Q: What does PET-MAD-S 1.6 (machine-learned potential) give for Ca3HfZr2Sb6 (Cm)?
A: The cell volume V (Z = 2) is 684.5 Å³.

Q: What does GGA-PBEsol give for Cs4Rb4ZnHgBi4 (C2/m)?
A: The unit cell volume (28 atoms) is 1456 Å³.

Q: What does PET-OMat-S (machine-learned potential) give for CuVSSe (Pmm2)?
A: The conventional cell volume (4 atoms) is 81.85 Å³.

Q: What does r²SCAN give for Ca2Cu2BiAs (P-6m2)?
A: The unit cell volume (6 atoms) is 134.5 Å³ and the volume per atom is 22.41 Å³.

Task: estimate the GGA-PBEsol result for CuZnO2 (P3m1).
Answer: unit cell volume (4 atoms) 45.93 Å³

Task: estimate the vdW-DF3-opt2 result for CsNaZn2P2 (P-3m1).
Answer: cell volume 141.5 Å³ and number of atoms in the cell 6

Task: estimate the r²SCAN result for Sr2CaSbBrCl2 (P4/mmm).
Answer: unit-cell volume (7 atoms) 243.3 Å³

Q: What does MACE-MPA-0 (machine-learned potential) give for NbPt2 (I4/mmm)?
A: The unit cell volume (Z = 2) is 100.3 Å³.

Q: What does r²SCAN give for La2Au6Zn (P-3m1)?
A: The volume of the conventional unit cell is 194.8 Å³ and the number of formula units Z is 1.

Q: What does HSE06+D3 give for rock-salt YbS (Fm-3m)?
A: The unit cell volume (Z = 4) is 175.0 Å³.

Q: What does r²SCAN give for Ti3P-type Ta3Si?
A: The volume of the conventional unit cell (Z = 8) is 537.0 Å³ and the volume per atom is 16.78 Å³.

Task: estimate the r²SCAN result for Sc5CoAg4 (P4/mmm).
Answer: unit cell volume 190.5 Å³ and number of formula units Z 1

Task: estimate the rVV10 result for As2Sb2Se3Te3 (P2/m).
Answer: cell volume 294.7 Å³, number of atoms in the cell 10 and volume per atom 29.47 Å³

Task: estimate the GGA-PBEsol result for La3Mg3Ni2Ga (P-62m).
Answer: conventional cell volume 199.5 Å³ and number of formula units Z 1

Q: What does r²SCAN give for Sr2CuAu6Si (R-3m)?
A: The cell volume (hexagonal axes, Z = 3) is 672.6 Å³.

Q: What does LDA give for SrRu2O6 (P-31m)?
A: The conventional cell volume (9 atoms) is 117.1 Å³.

Task: estimate the vdW-DF3-opt2 result for NdFeO3 (Pnma).
Answer: conventional cell volume 236.2 Å³ and number of formula units Z 4

Task: estimate the r²SCANh result for Bi2MnO4 (P42/mbc).
Answer: unit cell volume 471.8 Å³, number of atoms in the cell 28 and volume per atom 16.85 Å³

Task: estimate the r²SCAN result for Lu2ReO5 (I4/m).
Answer: unit cell volume 401.0 Å³ and number of atoms in the cell 32

Q: What does PET-OMat-S (machine-learned potential) give for Nb4AsP3 (C2)?
A: The cell volume V is 265.6 Å³, the number of formula units Z is 2 and the volume per atom is 16.60 Å³.

Q: What does r²SCAN give for Mn2ZrO6 (P42/mnm)?
A: The cell volume (18 atoms) is 186.7 Å³.

Task: estimate the GGA-PBE result for NaCu4S2O2 (P3m1).
Answer: conventional cell volume (Z = 1) 130.1 Å³

Q: What does r²SCAN give for BaMnZnAs2 (I-4m2)?
A: The cell volume V is 232.3 Å³, the number of formula units Z is 2 and the volume per atom is 23.23 Å³.

Task: estimate the HSE06 result for Ti2Au2C (R-3m).
Answer: unit cell volume (hexagonal axes) 219.0 Å³, number of formula units Z 3 and volume per atom 14.60 Å³